r2SCAN run on tetragonal KTeOF3 [P4_2/n, tetragonal] finished: rms displacement at 298 K (F, c) = 0.183 Å, rms displacement at 298 K (F, perpendicular to c) = 0.170 Å
r2SCAN+U run on orthorhombic UMoO5 [Pcca, orthorhombic] finished: rms displacement at 298 K (U, a) = 0.062 Å, rms displacement at 298 K (U, b) = 0.051 Å, rms displacement at 298 K (U, c) = 0.059 Å, rms displacement at 298 K (Mo, a) = 0.055 Å, rms displacement at 298 K (Mo, b) = 0.073 Å, rms displacement at 298 K (Mo, c) = 0.055 Å